Within r2SCAN, LiLaSb2O7 (space group I-4m2) is found to have a conventional cell volume of 298.7 Å³ and a number of atoms in the cell of 22.
Ta₃NbAs₄P₄ (space group P1) was studied in PET-MAD-S 1.6 (machine-learned potential), where its cell volume V equals 204.8 Å³ and its number of formula units Z equals 1.
Within r2SCAN, ScTiRu₆B (space group F4̄3m) is found to have a unit-cell volume (Z = 4) of 497.5 Å³.
Within GFN1-xTB (tight binding), InGaN₂ (space group Pmn2₁) is found to have a volume of the unit cell (8 atoms) of 119.2 Å³.
Within PBEsol, indium (In) (space group Im3̄m) is found to have a unit-cell volume of 51.82 Å³, a number of atoms in the cell of 2 and a volume per atom of 25.91 Å³.
beta-NaFeO2-type zinc germanium nitride was studied in PBEsol, where its unit-cell volume (16 atoms) equals 181.0 Å³.
Li₂Mn₄FeAlO₈ (space group Cc) was studied in r²SCAN+U, where its unit cell volume (Z = 4) equals 766.1 Å³.
Within MACE-MPA-0 (machine-learned potential), Co₂GeSi (space group P2₁) is found to have a unit cell volume (8 atoms) of 92.30 Å³.
SbTeCl (space group P3m1) was studied in r²SCAN+D4, where its cell volume V equals 94.50 Å³ and its number of atoms in the cell equals 3.
Within PBEsol, Li₃Pt (space group Fm3̄m) (remark: doubtful) is found to have a unit cell volume (Z = 4) of 221.3 Å³ and a volume per atom of 13.83 Å³.
Sc4P3S (space group Cmmm) was studied in PBEsol, where its unit cell volume (16 atoms) equals 285.5 Å³ and its volume per atom equals 17.84 Å³.
Y₂Ni₃Si (space group P6₃/mmc) was studied in r2SCAN, where its unit-cell volume (12 atoms) equals 185.8 Å³ and its volume per atom equals 15.48 Å³.
Within PET-MAD-S 1.6+D3(BJ) (machine-learned potential), wurtzite cadmium(II) sulfide (space group P6₃mc) is found to have a unit cell volume (Z = 2) of 99.88 Å³.
Nb2CrCo3 (space group P63/mmc) was studied in PBEsol, where its cell volume V (Z = 2) equals 149.6 Å³ and its volume per atom equals 12.46 Å³.
lithium hexafluorotitanate (Li₂TiF₆) (space group P3̄1m) was studied in optB86b-vdW, where its unit cell volume (Z = 1) equals 92.63 Å³.
Within vdW-DF3-opt2, SrAg₄ (space group I4/mmm) is found to have a unit cell volume (10 atoms) of 229.3 Å³ and a volume per atom of 22.93 Å³.
Within EAM (force field), Fe₂PtPd (space group P4/mmm) is found to have a unit cell volume (Z = 1) of 52.25 Å³ and a volume per atom of 13.06 Å³.
TaMo (space group Cmmm) was studied in r2SCAN, where its cell volume V equals 66.99 Å³ and its number of formula units Z equals 2.
Within r²SCAN+rVV10, zinc-blende InAs (space group F-43m) is found to have a cell volume V (Z = 4) of 225.0 Å³.
Within r2SCAN, BaLa₂PtO₅ (space group P4/mbm) is found to have a unit cell volume of 283.7 Å³ and a number of atoms in the cell of 18.
LaPdP (space group P63/mmc) was studied in r2SCAN, where its cell volume (6 atoms) equals 126.8 Å³ and its volume per atom equals 21.14 Å³.
Within r2SCAN, TiGaAl₄ (space group Cmc2₁) is found to have a unit cell volume (24 atoms) of 379.9 Å³.
Within PBEsol, SiSn (space group P6₃mc) is found to have a unit cell volume of 215.3 Å³, a number of formula units Z of 4 and a volume per atom of 26.91 Å³.
Ca15Cu16FeO32 (space group I4/mmm) was studied in r²SCAN+U, where its unit-cell volume equals 1482 Å³ and its number of formula units Z equals 2.
Within r²SCAN+U, RbYPuBr6 (space group P-31c) is found to have a unit cell volume of 729.5 Å³ and a number of atoms in the cell of 18.
BaY2O2 (space group I4/mmm) was studied in r²SCAN+rVV10, where its unit cell volume (Z = 2) equals 287.5 Å³.
alacránite (As₈S₉) was studied in HSE06+D3, where its unit cell volume (34 atoms) equals 793.6 Å³.
Ta₃Nb (space group Fm3̄m) was studied in PBEsol, where its unit-cell volume equals 282.2 Å³ and its number of formula units Z equals 4.
Ga₇P₂As₃Sb₂ (space group R3m) was studied in r2SCAN, where its volume of the conventional unit cell (hexagonal axes, Z = 3) equals 995.2 Å³.
TeSeO₄ (space group Ima2) was studied in HSE06, where its cell volume (24 atoms) equals 388.3 Å³.
FeB-type lanthanum monosilicide was studied in PET-MAD-S 1.6 (machine-learned potential), where its unit cell volume (Z = 4) equals 203.9 Å³.
Within GFN1-xTB (tight binding), In₃PAs₂ (space group I4̄m2) is found to have a unit cell volume of 330.3 Å³ and a number of atoms in the cell of 12.